r2SCAN+rVV10 run on Ni₂P₂Sr (I4/mmm) finished: volume of the unit cell = 165.4 Å³, number of formula units Z = 2
PBE+U run on CsF₅FeRb₂ (P4/mbm) finished: cell volume = 390.8 Å³, number of atoms in the cell = 18
MACE-MPA-0 (machine-learned potential) run on HfO₄Si (P2₁/m) finished: conventional cell volume (Z = 2) = 130.4 Å³, volume per atom = 10.86 Å³
r2SCAN+rVV10 run on Pd₃S₈Ta₂ (Pbam) finished: unit cell volume = 517.9 Å³, number of atoms in the cell = 26, volume per atom = 19.92 Å³
DFT (r2SCAN) run on Al₂CrRh₄Sc (P4/mmm) finished: unit cell volume (8 atoms) = 113.2 Å³
DFT (r2SCAN) run on B₅Ir₂RhW₂ (Imm2) finished: unit-cell volume (20 atoms) = 211.6 Å³, volume per atom = 10.58 Å³
DFT (PBEsol) run on GeLiTl (P6₃mc) finished: conventional cell volume = 129.3 Å³, number of formula units Z = 2, volume per atom = 21.55 Å³
DFT (PBEsol) run on AgCuIn₅Sn (P4mm) finished: volume of the unit cell (8 atoms) = 176.9 Å³
DFT (r2SCAN) run on CrCs₂F₆Tl (Fm3̄m) finished: volume of the unit cell = 770.5 Å³, number of formula units Z = 4, volume per atom = 19.26 Å³
r2SCAN+U+rVV10 run on O₉Re₂V (Cmc2₁) finished: volume of the conventional unit cell (48 atoms) = 714.7 Å³
DFT (r2SCAN) run on Ag₃Mn (Pm3̄m) finished: volume of the conventional unit cell (Z = 1) = 68.40 Å³
DFT (r2SCAN) run on GeLaRh₂ (Cmcm) finished: volume of the unit cell = 313.3 Å³, number of atoms in the cell = 16
DFT (r2SCAN) run on Cl₆MgTi (R3̄) finished: conventional cell volume (hexagonal axes) = 544.0 Å³, number of formula units Z = 3, volume per atom = 22.67 Å³
DFT (PBEsol) run on AlGeLiO₆Si (P2) finished: unit cell volume = 139.7 Å³, number of atoms in the cell = 10
PET-OMat-S (machine-learned potential) run on Cu2HgSnSTe2Se (Cm) finished: unit-cell volume = 436.5 Å³, number of atoms in the cell = 16
vdW-DF2 run on Al₂CuPd (Fm3̄m) finished: unit cell volume = 237.1 Å³, number of formula units Z = 4, volume per atom = 14.82 Å³
DFT (PBEsol) run on GePt₂Si (Pmc2₁) finished: volume of the conventional unit cell = 125.7 Å³, number of formula units Z = 2
PET-OMat-S (machine-learned potential) run on Mg₄SSe₂Te (C2) finished: cell volume = 441.9 Å³, number of formula units Z = 2
DFT (PBE) run on ordered Hf₀.₅Zr₀.₅O₂ (Cmmm) finished: unit-cell volume = 153.0 Å³, number of atoms in the cell = 12, volume per atom = 12.75 Å³
DFT (PBEsol) run on Hg₂SeTe₄Zn₃ (R3m) finished: unit-cell volume (hexagonal axes) = 881.3 Å³, number of formula units Z = 3
DFT (PBEsol) run on rock-salt TeZn finished: cell volume (Z = 4) = 181.0 Å³
DFT (r2SCAN) run on Ho2SiO4S (Pbcm) finished: unit cell volume (32 atoms) = 437.8 Å³, volume per atom = 13.68 Å³
DFT (r2SCAN) run on RbVO2(HPO4) (Pbca) finished: volume of the unit cell = 1112 Å³, number of formula units Z = 8
hybrid DFT (HSE06) run on Cu₂Ni (Cmcm) finished: conventional cell volume = 136.8 Å³, number of atoms in the cell = 12
r2SCAN+rVV10 run on Br₄Na₃Tl (Pmmm) finished: cell volume = 230.9 Å³, number of atoms in the cell = 8
hybrid DFT (HSE06) run on Cd₃SSe₃Sn₂Te (Cm) finished: unit cell volume = 615.8 Å³, number of atoms in the cell = 20
hybrid DFT (HSE06) run on CaMgO₂ (P4̄m2) finished: unit cell volume (4 atoms) = 58.32 Å³
mBEEF run on RbTlIn2I2Cl2 (P2/m) finished: unit cell volume = 337.7 Å³, number of formula units Z = 1
DFT (LDA) run on MgO₁₀ (P4/mmm) finished: cell volume (11 atoms) = 108.4 Å³
r2SCAN+rVV10 run on La₂Pb₅ (Cmmm) finished: volume of the unit cell = 840.8 Å³, number of formula units Z = 4
vdW-DF-cx run on InAl2N3 (I-4m2) finished: cell volume V = 144.7 Å³, number of formula units Z = 2
optB88-vdW run on FePt2Cu (P4/mmm) finished: unit cell volume = 55.80 Å³, number of formula units Z = 1